{"formula": "rhombohedral Al3 C3 Mn1", "sg": "R3m", "case": "double counting: fixed, bands: r2scan, kelvin: 600", "xc": "r2SCAN+DMFT at 600 K with a fixed double counting, paramagnetic", "Eg (DMFT, paramagnetic) [eV]": 0.0, "largest persistent on-site moment along one axis in the paramagnetic DMFT solution [μ_B]": 1.22, "largest equal-time local moment ⟨m_z²⟩^(1/2) from dynamical mean-field theory (DMFT) [μ_B]": 2.19}
{"formula": "tetragonal Fe1 Ge4 Sc2 Sn2", "sg": "I4/mmm", "xc": "MACE-MPA-0 (machine-learned potential)", "remark": "without LO-TO splitting", "highest Γ-point phonon frequency [cm^-1]": 214}
{"formula": "NpH3CPO5", "sg": "P-1", "xc": "r2SCAN+rVV10", "magnetic moment [μB/atom]": 0.00}
{"formula": "hexagonal Ho1 In1 Pt1", "sg": "P6̄2m", "case": "(101̄0) face, Ho-terminated, with Pt beneath", "xc": "DFT-r2SCAN", "work function φ [eV]": 3.62}
{"formula": "VCd3", "sg": "Pm-3m", "case": "on the lattice of NbCd3", "xc": "PBEsol+DMFT", "largest long-lived d-shell local moment in the paramagnetic state [μ_B]": 3.851, "largest instantaneous d-shell moment m_inst [μ_B]": 3.998}
{"formula": "cubic Ge1 Ir1 V1", "sg": "F4̄3m", "xc": "DFT-r2SCAN", "distance to the convex hull [meV atom⁻¹]": 0.0, "cohesion energy [eV atom⁻¹]": 5.79, "mass density [g cm⁻³]": 10.77, "formation energy with SOC [eV atom⁻¹]": -0.556}
{"formula": "MgZrO3", "sg": "R-3", "case": "electrons", "xc": "HSE06 + SOC", "thermoelectric power at 600 K and a carrier density of 1e+18 cm⁻³ [μV K⁻¹]": -828, "thermoelectric power at 600 K and a carrier density of 1e+19 cm⁻³ [μV K⁻¹]": -630, "thermoelectric power at 600 K and a carrier density of 1e+20 cm⁻³ [μV K⁻¹]": -431, "thermoelectric power at 600 K and a carrier density of 1e+21 cm⁻³ [μV K⁻¹]": -230}
{"formula": "K4ThO4", "sg": "C2/m", "xc": "SevenNet-l3i5+D3(BJ) (machine-learned potential)", "modulus of rigidity (Hill average) [GPa]": 19.45, "Young's modulus E in the Hill approximation [GPa]": 49.30, "Poisson's ratio (Voigt–Reuss–Hill average)": 0.267, "polycrystalline P-wave velocity [km/s]": 3.889, "polycrystalline shear wave velocity [km/s]": 2.192, "Debye temperature (elastic) [K]": 264.8}
{"formula": "Mn2GaCrO6", "sg": "P1", "xc": "r2SCAN+U", "occupation n_3d per Mn atom": 4.9, "mean energy of the filled manganese 3d states measured from the valence band edge [eV]": -3.91, "occupation n_4s per Ga atom": 0.5, "mean energy of the filled gallium 4s states measured from the valence band edge [eV]": -7.09, "occupation n_4p per Ga atom": 0.7, "mean energy of the filled gallium 4p states measured from the valence band edge [eV]": -5.28}
{"formula": "orthorhombic Ca1 Mg1 P2 Sr1", "sg": "Cmc2₁", "xc": "HSE06 + SOC", "intrinsic a-axis thermopower at 900 K [μV K⁻¹]": -851, "intrinsic Sbb(900 K) [μV K⁻¹]": -360, "undoped thermopower at 900 K with ∇T along c [μV K⁻¹]": 423}
{"formula": "ZnSeO₃(H₂O) bilayer", "xc": "r2SCAN+rVV10", "work of separation [J m-2]": 0.250, "shear stiffness [GPa/nm]": 30.8, "interlayer gap measured between outermost atom centers [Å]": 2.53}
{"formula": "orthorhombic B2 Ba4 N4 O1", "sg": "Cmce", "case": "V(Ba) defect, on the 8f position with (x, y, z) = (0, 0.19, 0.31)", "xc": "r2SCAN with HSE06 band edges", "unpaired electron count at charge +4": 0.00, "unpaired electron count at charge +3": 1, "unpaired electron count at charge +1": 1, "unpaired electron count at charge 0": 0.00, "unpaired electron count at charge -2": 0.00}
{"formula": "orthorhombic Si1 Ta1 W1", "sg": "Pnma", "xc": "DFT-r2SCAN", "Vzz(Ta) [×10²¹ V/m²]": 7.32, "quadrupole asymmetry parameter for tantalum": 0.16, "magnitude of CQ(Ta) [MHz]": 561, "highest Ta NQR frequency [MHz]": 120, "Vzz(W) [×10²¹ V/m²]": -15.7, "quadrupole asymmetry parameter for tungsten": 0.33}
{"formula": "orthorhombic O7 Sc3 W1", "sg": "C222₁", "xc": "r2SCAN+U", "distance to the convex hull [meV atom⁻¹]": 76, "mass density [g cm⁻³]": 5.69}
{"formula": "monoclinic O5 P1 Pa1", "sg": "C2/c", "xc": "DFT-r2SCAN", "me* (DOS) [m_0]": 33, "electron effective density of states (Nc) at 300 K [per cm³]": 4.8e+21, "splitting between the lowest and second-lowest conduction bands [eV]": 0.00, "hole effective mass mh* [m_0]": 3.6, "density-of-states mass md* for holes [m_0]": 9.8, "NV (300 K) [per cm³]": 7.7e+20}
{"formula": "Y3MgPd2", "sg": "P4/mmm", "xc": "DFT-r2SCAN", "Bader volume averaged over Y sites [Å^3]": 18.0, "Bader volume averaged over Mg sites [Å^3]": 28.1, "Bader volume averaged over Pd sites [Å^3]": 29.7}